Calculated properties

[r²SCAN] Ba₃N₂ [R3̄c, No. 167]: net magnetic moment = 0.00 μB per atom
[r²SCAN] SnInAuPd₂ [P3m1, No. 156]: lattice constant a = 4.454 Å, lattice constant c = 5.621 Å, density = 11.06 g/cm³, mean distance to the nearest neighbour = 2.695 Å